monoclinic Cl3 Cs1 Zn1 (C2/m) by r²SCAN+rVV10 -> cell volume 597.2 Å³, number of formula units Z 4, volume per atom 29.86 Å³
trigonal Ba1 Se2 Tl2 (P-3m1) by r²SCAN+rVV10 -> unit-cell volume (Z = 1) 172.5 Å³
trigonal Mo3 Nb1 S7 Se1 (P3m1) by GFN1-xTB (tight binding) (remark: doubtful: it relaxed to a cell whose proportions differ from the given one's by over 8%) -> volume of the conventional unit cell 210.9 Å³, number of formula units Z 1
tetragonal Fe2 Ge1 Ni9 (P4/mmm) by r2SCAN -> unit cell volume (12 atoms) 131.2 Å³, volume per atom 10.93 Å³
orthorhombic Al1 As4 In3 (Pmm2) by PBE -> unit cell volume 222.3 Å³, number of formula units Z 1
triclinic C14H8Cd3N10S6 (P-1) by r²SCAN+rVV10 -> volume of the conventional unit cell (41 atoms) 606.0 Å³, volume per atom 14.78 Å³
TiSiO4 (Cmmm) by PW91+U -> conventional cell volume (Z = 2) 113.7 Å³
rhombohedral Au2 In1 Sn1 (R3m) by HSE03 -> cell volume (hexagonal axes, 12 atoms) 279.6 Å³, volume per atom 23.30 Å³
orthorhombic antimony tetroxide (Pna21) by r2SCAN -> unit cell volume 313.0 Å³, number of atoms in the cell 24
cubic Li1 P1 Ru1 Ti1 (F-43m) by optPBE-vdW -> unit cell volume (16 atoms) 207.0 Å³, volume per atom 12.94 Å³
orthorhombic F7 K1 Y2 (Cmmm) by SevenNet-0+D3(BJ) (machine-learned potential) -> cell volume 347.2 Å³, number of formula units Z 2, volume per atom 17.36 Å³
La3Ag (P4/mmm) by r2SCAN -> cell volume V 129.0 Å³, number of formula units Z 1
chalcopyrite CdGeP2 (I-42d) by HSE06 -> conventional cell volume (16 atoms) 359.9 Å³
orthorhombic Co1 W5 (Cmmm) by PBEsol -> unit cell volume (12 atoms) 179.3 Å³
cubic As3 In4 P1 (Pm-3m) by PET-OMAD-S (machine-learned potential) -> cell volume V (8 atoms) 176.7 Å³
hexagonal potassium sulfate (P63mc) by PBE -> unit cell volume (Z = 2) 254.0 Å³, volume per atom 18.14 Å³